First-principles data

Calculations on cubic NbZrBa2O6 (space group Fm-3m, No. 225) with r2SCAN+SOC yield a unit cell volume of 572.4 Å³ and a number of atoms in the cell of 40. With DFT (PBEsol), we obtain for tetragonal CuRh2Hf (space group P4/mmm, No. 123) a volume of the unit cell of 57.42 Å³ and a number of formula units Z of 1.